r2SCAN+U+rVV10 predicts that orthorhombic V2Br5Cl in Fdd2 has a volume of the unit cell (64 atoms) of 1722 Å³ and a volume per atom of 26.90 Å³.